Q: What does r2SCAN give for Ca2Ni2Rh3B4 (Fmmm)?
A: The 44 component of the elastic stiffness tensor in Voigt notation is 82.9 GPa, the 55 component of the elastic stiffness tensor in Voigt notation is 77.0 GPa and the 66 component of the elastic stiffness tensor in Voigt notation is 33.5 GPa.